First-principles data

HSE06+SOC predicts that electrons in BiP3O9 (space group P21/c) has a thermoelectric power (TEP) at 600 K with doping of 1e+18 per cubic centimetre of -744 μV K⁻¹, a thermoelectric power (TEP) at 600 K with doping of 1e+19 per cubic centimetre of -546 μV K⁻¹, a thermoelectric power (TEP) at 600 K with doping of 1e+20 per cubic centimetre of -348 μV K⁻¹ and a thermoelectric power (TEP) at 600 K with doping of 1e+21 per cubic centimetre of -153 μV K⁻¹.